DFT results

We ran DFT (PBEsol) on ScPd₂Co (space group P4/mmm, #123) and found that its unit cell volume is 57.78 Å³ and its number of formula units Z is 1.

When SnSi₇ (space group R3m, #160) is calculated with PET-OMat-S (machine-learned potential), the cell volume (hexagonal axes) is 530.1 Å³ and the number of formula units Z is 3.

We ran DFT (r2SCAN) on Mn2FeAl3 (space group P4/mmm) and found that its conventional cell volume is 79.56 Å³ and its number of atoms in the cell is 6.

When antiperovskite Sc3InN (space group Pm-3m) is calculated with DFT (PBEsol), the conventional cell volume is 86.33 Å³ and the number of atoms in the cell is 5.

We ran hybrid DFT (HSE06) on RbNaOsO₄ (space group I4̄, #82) and found that its cell volume V is 304.9 Å³ and its number of formula units Z is 2.

We ran DFT (PBEsol) on Al₄N₂PSb (space group Pm, #6) and found that its conventional cell volume is 128.9 Å³, its number of formula units Z is 1 and its volume per atom is 16.11 Å³.

When Li₂BaU₂S₇ (space group I4/mmm, #139) is calculated with DFT (r2SCAN), the volume of the unit cell (24 atoms) is 579.1 Å³.

When Gd₂ZnGa₃ (space group Cm, #8) is calculated with DFT (r2SCAN), the volume of the unit cell (Z = 2) is 242.4 Å³.